{"formula": "cuprite Cu2O", "xc": "r2SCAN+rVV10", "electric field gradient Vzz at the Cu site [10²¹ V/m²]": -8.16, "Cu quadrupolar asymmetry parameter ηQ": 0.00, "nuclear quadrupole resonance (NQR) frequency of copper-63 [MHz]": 21.70, "CQ(⁶³Cu) [MHz]": 43.40}
{"formula": "Rb3CuSi4", "sg": "Pmmn", "xc": "r2SCAN+rVV10", "electric field gradient Vzz at the Cu site [10²¹ V/m²]": -8.67, "Cu quadrupolar asymmetry parameter ηQ": 0.14, "nuclear quadrupole resonance (NQR) frequency of copper-63 [MHz]": 23.13, "CQ(⁶³Cu) [MHz]": 46.10}